Calculated properties

formula, method, remark, result
InAs(100) [F-43m]/Sb2Se3(100) [Pnma] junction, r²SCAN+rVV10, -, work of separation 0.287 J/m²; shortest distance across 2.85 Å; interface dipole 0.293 eV
Cu(111) [Fm-3m]/LiTaO3(11-20) [R3c] junction, r²SCAN+rVV10, this method failed a lab check: work of separation, work of separation 0.960 J/m²
TaS2(0001) [P63/mmc]/NaHF2(01-12) [R-3m] junction, r²SCAN+rVV10, this method failed a lab check: work of separation, work of separation 0.201 J/m²
"P63mc ZnS(0001)A [4H polytype] on F-43m AlP(111)B, fit 2", r²SCAN+rVV10, -, work of separation 2.68 J/m²; shortest distance across 2.35 Å; interface dipole -0.303 eV
P-6m2 MoC(10-10) on Fm-3m NbN(100), r²SCAN+rVV10, -, work of separation 3.78 J/m²; shortest distance across 2.00 Å; contact potential 2.46 eV
CaMnO3(100) [Pnma]/InTaO4(110) [P2/c] junction, r²SCAN+rVV10, -, work of separation 2.09 J/m²; shortest distance across 1.84 Å; interface dipole -0.16 eV
Ru(0001) on C-ended MoC(0001) (tungsten carbide structure), r²SCAN+rVV10, -, work of separation 6.78 J/m²; work of adhesion (at most twice the metal's surface energy) 6.48 J/m²; contact angle 0 degrees; spacing 1.37 Å
F-43m GaSb(110) on Pnma CaTiO3(100), r²SCAN+rVV10, -, work of separation 0.434 J/m²; shortest distance across 1.91 Å; interface dipole 0.711 eV